We ran WC on CrZrN2 (P-3m1) (remark: not the ground state) and found that its unit-cell volume is 42.10 Å³, its number of formula units Z is 1 and its volume per atom is 10.52 Å³.
When Nb2HfSi2C5 (P3m1) is calculated with r²SCAN, the unit-cell volume (Z = 1) is 129.6 Å³.